DFT results

crystal & symmetry & case & method & remark & result & experiment \\
\hline
LiCuO & I4/mmm & - & r2SCAN+U+rVV10 & - & net moment 0.00 μB/atom & - \\
La2Cu4GaGe3 & P-4m2 & - & r²SCAN & - & resistivity times mean free path along worst axis 22.7 ×10⁻¹⁶ Ω m² & - \\
KCuTiTeSe2 & Cmcm & - & r2SCAN+rVV10 & - & mean Bader charge (K) 0.81 e; mean Bader charge (Cu) 0.25 e; mean Bader charge (Ti) 1.65 e; mean Bader charge (Te) -0.70 e; mean Bader charge (Se) -1.00 e & - \\
Ta$_{4}$MoS$_{10}$ & Cm & - & r2SCAN+rVV10 & - & elastic constant (C44) 22.7 GPa; elastic constant (C55) 45.0 GPa; elastic constant (C66) 66.0 GPa; elastic constant (C15) 56.7 GPa; elastic constant (C25) 19.8 GPa; elastic constant (C35) 10.3 GPa & - \\
CaO & - & - & r2SCAN+rVV10 & - & calculated band gap 4.16 eV & band gap 7.0 eV \\
La2YAg3 & P4/mmm & - & r²SCAN & - & wavelength (dip in reflectance) 550 nm; reflectance (dip in reflectance) 41 % & - \\
Zr$_{2}$PTe & P6$_{3}$/mmc & - & r²SCAN & - & field gradient Vzz (Zr) 0.67 ×10²¹ V/m²; field gradient's asymmetry (Zr) 0.00; quadrupole coupling size (Zr) 2.87 MHz; highest NQR line (Zr) 0.861 MHz; field gradient Vzz (P) 0.76 ×10²¹ V/m²; field gradient's asymmetry (P) 0.00 & - \\
NbFeNi$_{2}$ & I4/mmm & - & r²SCAN & - & field gradient Vzz (Nb) 1.61 ×10²¹ V/m²; field gradient's asymmetry (Nb) 0.00; quadrupole coupling size (Nb) 12.5 MHz; highest NQR line (Nb) 2.08 MHz; field gradient Vzz (Fe) 2.07 ×10²¹ V/m²; field gradient's asymmetry (Fe) 0.00 & - \\
cubic CoAl(110)/hexagonal GaS(0001) stack & - & - & r2SCAN+rVV10 & - & shortest distance across 2.15 Å; interface dipole 0.490 eV & - \\
2D heterostructure ZnPS$_{3}$/PtSSe & - & - & r2SCAN+rVV10 with HSE06 band edges & this method failed a lab check: barrier for holes & hole barrier from the lower sheet into the upper 0.792 eV & - \\
CaO$_{2}$ & Immm & - & r2SCAN + spin-orbit coupling & - & valence spin splitting 0.00 meV; valence spin splitting coefficient α 0.00 eV Å; conduction spin splitting 0.00 meV; conduction spin splitting coefficient α 0.00 eV Å & - \\
RuBi$_{2}$O$_{6}$ & C2/m & substitutional Te on the Bi site (8-fold site), 1 out of 8 & r²SCAN & - & lattice constant a 15.81 Å; lattice constant b 3.773 Å; lattice constant c 8.040 Å; mean distance from the doped site to its 8 nearest neighbours 2.447 Å; change in volume per atom -0.517 % & - \\
Cr3Cu2 & I4/mmm & at 4 GPa & r²SCAN & doubtful & lowest optical phonon at the zone centre (negative if imaginary) 160.5 cm⁻¹ & - \\
Ti$_{2}$V$_{2}$Pd & I4/mmm & - & r²SCAN & - & wavelength (dip in reflectance) 460 nm; reflectance (dip in reflectance) 49 % & - \\
Sr$_{2}$MoO$_{4}$ & Pccn & - & r2SCAN+U & - & bulk modulus 132 GPa & - \\
Pt$_{2}$GaGe & P2$_{1}$/m & - & r²SCAN & - & permittivity at 633 nm (ε1) 6.6; permittivity at 633 nm (ε2) 21 & - \\
Tl$_{2}$In$_{10}$Sn$_{3}$Te$_{19}$ & C2 & - & r2SCAN+rVV10 & - & bulk modulus 18 GPa & - \\
Ca$_{2}$La$_{3}$Pd$_{4}$ & P2$_{1}$/c & - & r²SCAN & - & field gradient Vzz (Ca) 1.16 ×10²¹ V/m²; field gradient's asymmetry (Ca) 0.69; quadrupole coupling size (Ca) 1.15 MHz; highest NQR line (Ca) 0.233 MHz & - \\
MnSb4Se7 & C2/m & spins parallel & sX-LDA & - & largest spin moment on one atom 4.685 μB & - \\
tetragonal GeO$_{2}$ & - & substitutional S on the O site & r2SCAN with HSE06 band edges & - & zero phonon line (electron capture at charge +1) 2.26 eV & - \\
Zn$_{3}$GaAlO$_{6}$ & R3m & - & r²SCAN & - & hole mass (harmonic mean over directions) 1.191 m_e & - \\
K2Y2NpO6 & C2/m & - & r²SCAN & - & energy above hull 53 meV/atom; cohesive energy 6.00 eV/atom; density 4.97 g/cm³; formation energy with spin-orbit coupling -3.146 eV/atom & - \\
K4MnNp3S8 & R-3m & - & r2SCAN+rVV10 & - & net moment 0.38 μB/atom & - \\
SrNb$_{5}$O$_{8}$ & P4/m & substitutional Ta on the Nb site (4-fold site), 1 out of 10 & optB86b-vdW & - & density of states within about 0.4 eV of the Fermi level 0.206 states/eV per atom & - \\